First-principles data

r²SCAN run on 312 MAX phase Zr3SnC2 finished: elastic constant (C11) = 310 GPa, elastic constant (C12) = 84.0 GPa, elastic constant (C13) = 86.6 GPa, elastic constant (C33) = 285 GPa, elastic constant (C44) = 105 GPa